Simulation summary

formula & case & functional & surface electron affinity [eV] \\
\hline
1T-GeI₂(101̄0) & terminated by I over Ge, from the bulk band edges & hybrid DFT (HSE06) & 3.60 \\
double perovskite InIrO₆Sr₂(011) & terminated by 2 In over O, from the bulk band edges & DFT (r2SCAN) & 4.59 \\